Calculated properties

Mo₂YLaN₆ [Pm, monoclinic]; HSE06 hybrid DFT; energy of mixing from YMoN3 and LaMoN3 in the P21/m structure: 17.57 meV/atom